SrCuScTe2Se in Cmcm by r2SCAN+rVV10 → field gradient Vzz (Te) 8.42 ×10²¹ V/m², field gradient's asymmetry (Te) 0.19, field gradient Vzz (Se) 6.19 ×10²¹ V/m², field gradient's asymmetry (Se) 0.33
intermetallic BaAgAu in P-6m2 by r2SCAN → field gradient Vzz (Ba) -0.62 ×10²¹ V/m², field gradient's asymmetry (Ba) 0.00, quadrupole coupling size (Ba) 3.54 MHz, highest NQR line (Ba) 1.77 MHz, field gradient Vzz (Ag) 10.3 ×10²¹ V/m², field gradient's asymmetry (Ag) 0.00
intermetallic La8CuAl2 in C2/m by r2SCAN → field gradient Vzz (Cu) 1.57 ×10²¹ V/m², field gradient's asymmetry (Cu) 0.76, quadrupole coupling size (Cu) 8.33 MHz, highest NQR line (Cu) 4.55 MHz, field gradient Vzz (Al) -1.20 ×10²¹ V/m², field gradient's asymmetry (Al) 0.61
intermetallic Sc6TcTl2 in P-62m by r2SCAN → field gradient Vzz (Tc) 6.76 ×10²¹ V/m², field gradient's asymmetry (Tc) 0.00, quadrupole coupling size (Tc) 21.1 MHz, highest NQR line (Tc) 3.51 MHz, field gradient Vzz (Tl) 42.7 ×10²¹ V/m², field gradient's asymmetry (Tl) 0.00
Ti4Ru5Zn in P4/mmm by r2SCAN → field gradient Vzz (Zn) -0.78 ×10²¹ V/m², field gradient's asymmetry (Zn) 0.00, quadrupole coupling size (Zn) 2.29 MHz, highest NQR line (Zn) 0.686 MHz
titanium niobium gallium carbide Ti2Nb2GaC3 in P63/mmc by r2SCAN → field gradient Vzz (Ti) 1.61 ×10²¹ V/m², field gradient's asymmetry (Ti) 0.00, quadrupole coupling size (Ti) 9.61 MHz, highest NQR line (Ti) 2.06 MHz, field gradient Vzz (Nb) -1.53 ×10²¹ V/m², field gradient's asymmetry (Nb) 0.00
intermetallic LuAg4 in I4/m by r2SCAN → field gradient Vzz (Lu) -6.58 ×10²¹ V/m², field gradient's asymmetry (Lu) 0.00, quadrupole coupling size (Lu) 556 MHz, highest NQR line (Lu) 119 MHz, field gradient Vzz (Ag) -4.59 ×10²¹ V/m², field gradient's asymmetry (Ag) 0.50
NaUI4Br2 in C2 by r2SCAN+U → field gradient Vzz (Na) -0.31 ×10²¹ V/m², field gradient's asymmetry (Na) 0.03, quadrupole coupling size (Na) 0.772 MHz, highest NQR line (Na) 0.386 MHz, field gradient Vzz (Br) 14.4 ×10²¹ V/m², field gradient's asymmetry (Br) 0.09
tin vanadium bromide Sn2VBr6 in P21/c by r2SCAN+U+rVV10 → field gradient Vzz (Sn) -8.74 ×10²¹ V/m², field gradient's asymmetry (Sn) 0.66, field gradient Vzz (V) 0.76 ×10²¹ V/m², field gradient's asymmetry (V) 0.67, quadrupole coupling size (V) 0.959 MHz, highest NQR line (V) 0.196 MHz
intermetallic La2RhCuZn4 in Amm2 by r2SCAN → field gradient Vzz (Rh) 17.4 ×10²¹ V/m², field gradient's asymmetry (Rh) 0.35, field gradient Vzz (Cu) 7.80 ×10²¹ V/m², field gradient's asymmetry (Cu) 0.12, quadrupole coupling size (Cu) 41.5 MHz, highest NQR line (Cu) 20.8 MHz
Li2BaGeSe3S in Cm by r2SCAN+rVV10 → field gradient Vzz (Li) 0.166 ×10²¹ V/m², field gradient's asymmetry (Li) 0.13, quadrupole coupling size (Li) 0.161 MHz, highest NQR line (Li) 0.081 MHz, field gradient Vzz (Ba) -2.32 ×10²¹ V/m², field gradient's asymmetry (Ba) 0.34
Ti3CAsN in P-3m1 by r2SCAN → field gradient Vzz (C) 0.36 ×10²¹ V/m², field gradient's asymmetry (C) 0.00, field gradient Vzz (As) -9.71 ×10²¹ V/m², field gradient's asymmetry (As) 0.00, quadrupole coupling size (As) 73.0 MHz, highest NQR line (As) 36.5 MHz
cesium magnesium tin sulfide Cs2MgSnS4 in I-4 by r2SCAN+rVV10 → field gradient Vzz (Mg) 1.66 ×10²¹ V/m², field gradient's asymmetry (Mg) 0.00, quadrupole coupling size (Mg) 7.98 MHz, highest NQR line (Mg) 2.39 MHz, field gradient Vzz (Sn) 5.61 ×10²¹ V/m², field gradient's asymmetry (Sn) 0.00
intermetallic CuAu2Zn6 in C2/m by r2SCAN → field gradient Vzz (Cu) 2.38 ×10²¹ V/m², field gradient's asymmetry (Cu) 0.29, quadrupole coupling size (Cu) 12.6 MHz, highest NQR line (Cu) 6.41 MHz
Ti2WZn in P4/mmm by r2SCAN → field gradient Vzz (Zn) -2.97 ×10²¹ V/m², field gradient's asymmetry (Zn) 0.00, quadrupole coupling size (Zn) 8.75 MHz, highest NQR line (Zn) 2.63 MHz
nickel iron telluride Ni2FeTe6 in C2/m by r2SCAN+rVV10 → field gradient Vzz (Ni) 1.35 ×10²¹ V/m², field gradient's asymmetry (Ni) 0.31, quadrupole coupling size (Ni) 5.30 MHz, highest NQR line (Ni) 2.69 MHz, field gradient Vzz (Fe) -9.89 ×10²¹ V/m², field gradient's asymmetry (Fe) 0.32
calcium tin selenide CaSnSe3 in R-3 by r2SCAN+rVV10 → field gradient Vzz (Ca) 0.22 ×10²¹ V/m², field gradient's asymmetry (Ca) 0.00, quadrupole coupling size (Ca) 0.215 MHz, highest NQR line (Ca) 0.046 MHz, field gradient Vzz (Sn) 0.09 ×10²¹ V/m², field gradient's asymmetry (Sn) 0.00
C10H6O4N4 in Fmmm by r2SCAN+rVV10 → field gradient Vzz (O) -11.6 ×10²¹ V/m², field gradient's asymmetry (O) 0.93, quadrupole coupling size (O) 7.20 MHz, highest NQR line (O) 1.93 MHz, field gradient Vzz (N) 8.83 ×10²¹ V/m², field gradient's asymmetry (N) 0.86
C2H5ClN6PbS in P21/c by r2SCAN+rVV10 → field gradient Vzz (Pb) -17.7 ×10²¹ V/m², field gradient's asymmetry (Pb) 0.46, field gradient Vzz (S) 20.8 ×10²¹ V/m², field gradient's asymmetry (S) 0.52, quadrupole coupling size (S) 34.9 MHz, highest NQR line (S) 18.2 MHz
cobalt chromium oxide Co5CrO12 in P-1 by r2SCAN+U+rVV10 → field gradient Vzz (Cr) -9.19 ×10²¹ V/m², field gradient's asymmetry (Cr) 0.70, quadrupole coupling size (Cr) 33.3 MHz, highest NQR line (Cr) 18.0 MHz
ordered Rb0.75Na0.25Si in P21/c by r2SCAN → field gradient Vzz (Na) 1.41 ×10²¹ V/m², field gradient's asymmetry (Na) 0.73, quadrupole coupling size (Na) 3.54 MHz, highest NQR line (Na) 1.92 MHz
intermetallic MnRhPdPt in Pmmm by r2SCAN → field gradient Vzz (Mn) 0.89 ×10²¹ V/m², quadrupole coupling size (Mn) 7.10 MHz, highest NQR line (Mn) 2.13 MHz, field gradient Vzz (Rh) 1.32 ×10²¹ V/m², field gradient's asymmetry (Rh) 0.97
titanium tantalum nitride Ti3TaN in Pm-3m by r2SCAN → field gradient Vzz (Ti) -5.92 ×10²¹ V/m², field gradient's asymmetry (Ti) 0.00, quadrupole coupling size (Ti) 35.4 MHz, highest NQR line (Ti) 7.58 MHz, field gradient Vzz (Ta) 0.00 ×10²¹ V/m², field gradient Vzz (N) 0.00 ×10²¹ V/m²
Gd2Hf2O7 in Fd-3m by r2SCAN → field gradient Vzz (Gd) -20.1 ×10²¹ V/m², field gradient's asymmetry (Gd) 0.00, quadrupole coupling size (Gd) 616 MHz, highest NQR line (Gd) 308 MHz, field gradient Vzz (Hf) 35.2 ×10²¹ V/m², field gradient's asymmetry (Hf) 0.00
InSn2Bi in P4/mmm by r2SCAN+rVV10 → field gradient Vzz (In) -0.60 ×10²¹ V/m², field gradient's asymmetry (In) 0.00, quadrupole coupling size (In) 11.1 MHz, highest NQR line (In) 1.85 MHz, field gradient Vzz (Sn) -2.27 ×10²¹ V/m², field gradient's asymmetry (Sn) 0.90
NaMgSbSe3 in P21/m by r2SCAN+rVV10 → field gradient Vzz (Na) -0.41 ×10²¹ V/m², field gradient's asymmetry (Na) 0.42, quadrupole coupling size (Na) 1.03 MHz, highest NQR line (Na) 0.528 MHz, field gradient Vzz (Mg) 0.60 ×10²¹ V/m², field gradient's asymmetry (Mg) 0.35
calcium yttrium copper sulfide CaYCuS3 in Pnma by r2SCAN → field gradient Vzz (Ca) 1.03 ×10²¹ V/m², field gradient's asymmetry (Ca) 0.82, quadrupole coupling size (Ca) 1.01 MHz, highest NQR line (Ca) 0.202 MHz, field gradient Vzz (Y) 3.65 ×10²¹ V/m², field gradient's asymmetry (Y) 0.47
CsRaTaS4 in P21/m by r2SCAN+rVV10 → field gradient Vzz (Ta) -9.96 ×10²¹ V/m², field gradient's asymmetry (Ta) 0.47, quadrupole coupling size (Ta) 763 MHz, highest NQR line (Ta) 160 MHz
Co3Se4O10Cl2 in C2/m by r2SCAN+U → field gradient Vzz (Se) -37.5 ×10²¹ V/m², field gradient's asymmetry (Se) 0.45, field gradient Vzz (Cl) 1.27 ×10²¹ V/m², field gradient's asymmetry (Cl) 0.69, quadrupole coupling size (Cl) 2.51 MHz, highest NQR line (Cl) 1.35 MHz
Ho3Pd2Ga9 in Immm by r2SCAN → field gradient Vzz (Pd) 1.51 ×10²¹ V/m², field gradient's asymmetry (Pd) 0.56, quadrupole coupling size (Pd) 24.2 MHz, highest NQR line (Pd) 6.87 MHz
cesium silver vanadium bromide Cs2AgVBr6 in Fm-3m by r2SCAN+U+rVV10 → field gradient Vzz (Cs) 0.42 ×10²¹ V/m², field gradient's asymmetry (Cs) 0.00, quadrupole coupling size (Cs) 0.035 MHz, highest NQR line (Cs) 0.008 MHz, field gradient Vzz (Ag) 0.078 ×10²¹ V/m², field gradient's asymmetry (Ag) 0.13
K3LaAc2S6 in C2/m by r2SCAN+rVV10 → field gradient Vzz (La) 5.67 ×10²¹ V/m², field gradient's asymmetry (La) 0.16, quadrupole coupling size (La) 28.3 MHz, highest NQR line (La) 6.04 MHz, field gradient Vzz (Ac) 13.8 ×10²¹ V/m², field gradient's asymmetry (Ac) 0.16